* rhombohedral ZrNbN$_2$ (R$\bar{3}$m): r²SCAN total magnetic moment 0.00 μB per formula unit
* hexagonal LiMg$_2$Ga$_3$ (P6$_3$/mmc): r²SCAN total magnetic moment 0.00 μB/formula unit
* FePtSi2 (P4/mmm): HSE06 (remark: another spin order may be lower) magnetic moment 1.78 μB per formula unit
* monoclinic Sn$_2$Cr$_3$S$_8$ (C2/m): r²SCAN (remark: another spin order may be lower) net magnetic moment 8.16 μB/formula unit
* Fe$_4$RuHf (F$\bar{4}$3m): WC (remark: another spin order may be lower) total spin moment 10.27 μB/formula unit
* cubic Na$_6$GaH$_8$ (Fm$\bar{3}$m): PBEsol total spin moment 0.00 μB per formula unit
* AcPdTl (P-62m): r²SCAN total magnetic moment per formula unit 0.00 μB
* niobium indium carbide MAX phase (P6$_3$/mmc): r²SCAN magnetic moment per formula unit 0.00 μB
* V3Cu5 (Amm2): r²SCAN (remark: doubtful; another spin order may be lower) total spin moment per formula unit 3.32 μB
* In2GaN3 (Pna21): r²SCAN magnetic moment 0.00 μB per formula unit
* hexagonal KBeSb (P$\bar{6}$m2): r²SCAN magnetic moment 0.00 μB/formula unit
* trigonal SrZn$_7$O$_8$ (P3m1): HSE06 magnetic moment 0.00 μB/formula unit
* cubic Ga$_7$AlAs$_8$ (F$\bar{4}$3m): r2SCAN+rVV10 magnetic moment 0.00 μB/formula unit
* TiMn3Co8Si4 (Pm-3m): r²SCAN total spin moment 17.00 μB per formula unit
* monoclinic Ba$_5$CoPb$_3$O$_{12}$ (Cm): PBE+U (remark: another spin order may be lower) magnetic moment 3.00 μB/formula unit
* orthorhombic Na$_2$AuB$_5$O$_9$ (P2$_1$2$_1$2$_1$): r²SCAN total magnetic moment 0.00 μB per formula unit
* AgCu2TaS4 (P-42m): r²SCAN total magnetic moment 0.00 μB per formula unit
* tetragonal FeSb$_2$O$_6$ (P4$_2$/mnm): HSE06 total spin moment 4.01 μB per formula unit
* orthorhombic Zr$_6$TiZn$_5$ (Cmmm): r²SCAN magnetic moment 0.00 μB/formula unit
* orthorhombic LiTlC$_4$ (Immm): r2SCAN+rVV10 magnetic moment 0.00 μB/formula unit
* vaterite LuBO3 (C2/c): PBE0 magnetic moment per formula unit 0.00 μB
* tetragonal Na$_5$InO$_4$ (P$\bar{4}$m2): r²SCAN total spin moment per formula unit 0.00 μB
* orthorhombic EuAlB$_3$O$_7$ (Cmme): r²SCAN magnetic moment 7.00 μB/formula unit
* HfVGe2 (P4/mmm): PBEsol (remark: not the ground state) total magnetic moment 0.59 μB per formula unit
* tetragonal Zr$_2$TiPt (P4$_2$/mmc): r²SCAN total spin moment per formula unit 0.00 μB
* SnSb2Te3 (P-3m1): r²SCAN net moment per formula unit 0.00 μB
* tetragonal CrWMo$_2$Pt$_8$ (I4/mmm): LDA (remark: another spin order may be lower) total magnetic moment per formula unit 0.63 μB
* monoclinic In$_3$Y$_4$Fe$_2$ (P2/m): PBEsol (remark: another spin order may be lower) net magnetic moment 2.50 μB per formula unit
* BiNaRb$_2$F$_6$ (P2$_1$/c): r²SCAN total spin moment per formula unit 0.00 μB
* orthorhombic Zr$_2$CoAs (Amm2): r²SCAN magnetic moment per formula unit 0.00 μB
* cubic Sc$_3$FeN (Pm$\bar{3}$m): MN15-L (remark: another spin order may be lower) net magnetic moment per f.u. 1.01 Bohr magnetons
* tetragonal Ca$_5$Ge$_3$H (I4/mcm): r²SCAN net magnetic moment per f.u. 0.92 Bohr magnetons